{"compound": "Ru2ZrAl", "space_group": "P4/mmm", "method": "r2SCAN", "interband ε2 (3 eV)": 20, "interband ε2 (5 eV)": 13}
{"compound": "Mg3TiPt2", "space_group": "No. 227", "method": "r2SCAN", "interband ε2 (3 eV)": 14, "interband ε2 (5 eV)": 6.8}
{"compound": "Co2NbIn", "space_group": "No. 123", "method": "r2SCAN", "interband ε2 (0.5 eV)": 25, "interband ε2 (0.75 eV)": 20, "interband ε2 (1 eV)": 26, "interband ε2 (1.25 eV)": 30, "interband ε2 (1.5 eV)": 21, "interband ε2 (2 eV)": 25}
{"compound": "Mg3Ir3Ga2B", "space_group": "No. 189", "method": "r2SCAN", "interband ε2 (3 eV)": 15, "interband ε2 (5 eV)": 8.9}
{"compound": "Au2NbAl", "space_group": "No. 123", "method": "r2SCAN", "interband ε2 (3 eV)": 17, "interband ε2 (5 eV)": 8.0}
{"compound": "Ba2IrPdAl4", "space_group": "No. 38", "method": "r2SCAN", "interband ε2 (3 eV)": 7.7, "interband ε2 (5 eV)": 5.4}
{"compound": "Y2MgAg2", "space_group": "No. 127", "method": "r2SCAN", "interband ε2 (0.5 eV)": 65, "interband ε2 (0.75 eV)": 43, "interband ε2 (1 eV)": 34, "interband ε2 (1.25 eV)": 24, "interband ε2 (1.5 eV)": 14, "interband ε2 (2 eV)": 12}
{"compound": "TaMn4Ru", "space_group": "F-43m", "method": "r2SCAN", "interband ε2 (0.5 eV)": 65, "interband ε2 (0.75 eV)": 45, "interband ε2 (1 eV)": 44, "interband ε2 (1.25 eV)": 44, "interband ε2 (1.5 eV)": 40, "interband ε2 (2 eV)": 35}
{"compound": "LaCr4N4", "space_group": "No. 87", "method": "r2SCAN", "interband ε2 (0.5 eV)": 2.2, "interband ε2 (0.75 eV)": 10, "interband ε2 (1 eV)": 20, "interband ε2 (1.25 eV)": 24, "interband ε2 (1.5 eV)": 20, "interband ε2 (2 eV)": 16}
{"compound": "Na3AgGe", "space_group": "No. 63", "method": "r2SCAN", "interband ε2 (3 eV)": 7.8, "interband ε2 (5 eV)": 2.8}
{"compound": "Sr2Au4InGa3", "space_group": "No. 115", "method": "r2SCAN", "interband ε2 (3 eV)": 5.0, "interband ε2 (5 eV)": 5.6}
{"compound": "Ba3LaAg4", "space_group": "P4/mmm", "method": "r2SCAN", "interband ε2 (0.5 eV)": 43, "interband ε2 (0.75 eV)": 16, "interband ε2 (1 eV)": 9.6, "interband ε2 (1.25 eV)": 7.6, "interband ε2 (1.5 eV)": 6.4, "interband ε2 (2 eV)": 7.5}
{"compound": "Y4AsSe3", "space_group": "No. 65", "method": "r2SCAN", "interband ε2 (3 eV)": 2.6, "interband ε2 (5 eV)": 7.5}
{"compound": "La4ZrN5", "space_group": "I4", "method": "r2SCAN", "interband ε2 (0.5 eV)": 12, "interband ε2 (0.75 eV)": 2.9, "interband ε2 (1 eV)": 2.4, "interband ε2 (1.25 eV)": 1.1, "interband ε2 (1.5 eV)": 1.1, "interband ε2 (2 eV)": 2.2}
{"compound": "CaGa2Al", "space_group": "No. 63", "method": "r2SCAN", "interband ε2 (0.5 eV)": 32, "interband ε2 (0.75 eV)": 54, "interband ε2 (1 eV)": 46, "interband ε2 (1.25 eV)": 33, "interband ε2 (1.5 eV)": 29, "interband ε2 (2 eV)": 25}
{"compound": "Cs2HgOH", "space_group": "No. 11", "method": "r2SCAN+rVV10", "interband ε2 (3 eV)": 0.58, "interband ε2 (5 eV)": 3.0}
{"compound": "CaAg5In7", "space_group": "No. 44", "method": "r2SCAN", "interband ε2 (0.5 eV)": 124, "interband ε2 (0.75 eV)": 87, "interband ε2 (1 eV)": 72, "interband ε2 (1.25 eV)": 53, "interband ε2 (1.5 eV)": 42, "interband ε2 (2 eV)": 22}
{"compound": "YMg4Ag", "space_group": "No. 189", "method": "r2SCAN", "interband ε2 (3 eV)": 9.8, "interband ε2 (5 eV)": 2.9}
{"compound": "Ba2TaO4", "space_group": "No. 139", "method": "r2SCAN", "interband ε2 (0.5 eV)": 14, "interband ε2 (0.75 eV)": 3.9, "interband ε2 (1 eV)": 1.4, "interband ε2 (1.25 eV)": 0.42, "interband ε2 (1.5 eV)": 0.17, "interband ε2 (2 eV)": 0.35}
{"compound": "CaTaRh2", "space_group": "No. 123", "method": "r2SCAN", "interband ε2 (0.5 eV)": 24, "interband ε2 (0.75 eV)": 29, "interband ε2 (1 eV)": 39, "interband ε2 (1.25 eV)": 24, "interband ε2 (1.5 eV)": 17, "interband ε2 (2 eV)": 13}
{"compound": "CoNi7", "space_group": "Fm-3m", "method": "r2SCAN", "interband ε2 (0.75 eV)": 35, "interband ε2 (1 eV)": 27, "interband ε2 (1.25 eV)": 29, "interband ε2 (1.5 eV)": 32, "interband ε2 (2 eV)": 23}
{"compound": "CaB4", "space_group": "No. 127", "method": "r2SCAN", "interband ε2 (3 eV)": 5.2, "interband ε2 (5 eV)": 7.9}
{"compound": "CuMgIn2Te4", "space_group": "No. 121", "method": "r2SCAN+rVV10", "interband ε2 (3 eV)": 5.6, "interband ε2 (5 eV)": 8.5}
{"compound": "CaZnGa2", "space_group": "No. 63", "method": "r2SCAN", "interband ε2 (3 eV)": 19, "interband ε2 (5 eV)": 4.6}
{"compound": "Y4SnGeN2", "space_group": "No. 187", "method": "r2SCAN", "interband ε2 (0.5 eV)": 31, "interband ε2 (0.75 eV)": 26, "interband ε2 (1 eV)": 25, "interband ε2 (1.25 eV)": 28, "interband ε2 (1.5 eV)": 22, "interband ε2 (2 eV)": 11}
{"compound": "La3NiIr", "space_group": "No. 12", "method": "r2SCAN", "interband ε2 (3 eV)": 12, "interband ε2 (5 eV)": 6.1}
{"compound": "VZn2In", "space_group": "No. 123", "method": "r2SCAN", "interband ε2 (0.5 eV)": 32, "interband ε2 (0.75 eV)": 28, "interband ε2 (1 eV)": 26, "interband ε2 (1.25 eV)": 24, "interband ε2 (1.5 eV)": 25, "interband ε2 (2 eV)": 23}
{"compound": "ScZr2N3", "space_group": "No. 164", "method": "r2SCAN", "interband ε2 (3 eV)": 1.5, "interband ε2 (5 eV)": 5.9}
{"compound": "Hf2RhIr", "space_group": "Cmcm", "method": "r2SCAN", "interband ε2 (0.5 eV)": 42, "interband ε2 (0.75 eV)": 33, "interband ε2 (1 eV)": 28, "interband ε2 (1.25 eV)": 27, "interband ε2 (1.5 eV)": 25, "interband ε2 (2 eV)": 20}
{"compound": "CaNiIn", "space_group": "No. 62", "method": "r2SCAN", "interband ε2 (0.5 eV)": 72, "interband ε2 (0.75 eV)": 38, "interband ε2 (1 eV)": 32, "interband ε2 (1.25 eV)": 24, "interband ε2 (1.5 eV)": 23, "interband ε2 (2 eV)": 14}
{"compound": "Hf6MnFe5", "space_group": "No. 71", "method": "r2SCAN", "interband ε2 (3 eV)": 24, "interband ε2 (5 eV)": 11}
{"compound": "Sr2Al3", "space_group": "No. 43", "method": "r2SCAN", "interband ε2 (0.5 eV)": 53, "interband ε2 (0.75 eV)": 38, "interband ε2 (1 eV)": 36, "interband ε2 (1.25 eV)": 37, "interband ε2 (1.5 eV)": 27, "interband ε2 (2 eV)": 18}